Computed values

B2 Ba2 Co1 O6 (space group R-3m), under biaxial strain of +3.6% in the (0001) plane, other dimensions fixed | LDA | spin polarization ratio near the Fermi energy: -99.97 % | largest on-site spin moment: 2.520 μ_B
Magnéli phase V<sub>9</sub>O<sub>17</sub>, -0.75% isotropic strain within the (001) plane | r2SCAN | spin polarization ratio near the Fermi energy: 99.74 % | average in-plane stress (tensile positive): -3.330 GPa
Mo1 Ni4 (space group R-3m) | PBEsol | spin polarization ratio near the Fermi energy: -52.91 % | arithmetic mean of the Voigt and Reuss shear moduli: 73.58 GPa | Young's modulus E in the Hill approximation: 199.1 GPa | elastic stiffness coefficient c<sub>11</sub>: 337.4 GPa | elastic stiffness coefficient c<sub>12</sub>: 209.6 GPa | elastic stiffness coefficient c<sub>13</sub>: 131.4 GPa [observed: Ni0.8Mo0.2 (alloy, Fm-3m): Young's modulus = 189 GPa (film, electrodeposited, 29 wt% Mo, about 6 nm grains, nanoindentation)]
F6 Fe1 Mg1 (space group R-3) | SOGGA11 | spin polarization ratio near the Fermi energy: -99.99 % | largest on-site spin moment: 1.674 μ_B
S8 Ta2 V1 W1 (space group P-6m2) | PBEsol | spin polarization ratio near the Fermi energy: -5.89 % | largest on-site spin moment: 0.967 μ_B
W2V2S7Se (space group P3m1), neutral V vacancy (next to 6 S), 36-atom cell | HSE06+D3(BJ) (remark: doubtful) | spin polarization ratio near the Fermi energy: 22.96 % | net spin magnetisation per cell: 3.592 μ_B
Br5 Rb2 V1 (space group I4mm), under uniaxial strain of -2.4% in the [001] direction | PBEsol | spin polarization ratio near the Fermi energy: 100 % | largest on-site spin moment: 1.865 μ_B | energy difference ΔE with respect to the unstrained lattice: 0.507 meV per atom | longitudinal stress in uniaxial tension (+) or compression (−): -0.187 GPa
Nb1 Rh1 Sb1 (space group F-43m) | r2SCAN | spin polarization ratio near the Fermi energy: 58.96 % | largest on-site spin moment: 0.761 μ_B
Co2 Cr1 (space group Pnma), with the lattice vectors of CrRh<sub>2</sub> | PBEsol (remark: doubtful) | spin polarization ratio near the Fermi energy: -33.96 % | largest on-site spin moment: 1.881 μ_B | Voigt-Reuss-Hill Poisson ratio ν<sub>VRH</sub>: -0.438 | speed of sound (longitudinal, polycrystalline): 3.812 km s⁻¹ | transverse acoustic velocity v<sub>T</sub> in polycrystalline form: 3.079 km s⁻¹ | Debye temperature Θ<sub>D</sub> from the average sound velocity: 415.6 K
Ta2Co6B (space group Fm-3m), C substituting for B, 1 in 4 | r2SCAN (remark: doubtful: the average over energy may be far from the value at the Fermi level itself, and can even change the other way) | spin polarization ratio near the Fermi energy: -26.96 %
Tl2VF6 (space group Fm-3m), neutral Tl-on-V antisite, 36-atom cell | r2SCAN | spin polarization ratio near the Fermi energy: 99.93 % | net spin magnetisation per cell: 2 μ_B | largest on-site spin moment: 0.584 μ_B
Cr1 Cu8 (space group I4/mmm), (001)-oriented surface, 5.4 Å slab | HSE06 | spin polarization ratio near the Fermi energy: 10.95 % | largest on-site spin moment: 4.098 μ_B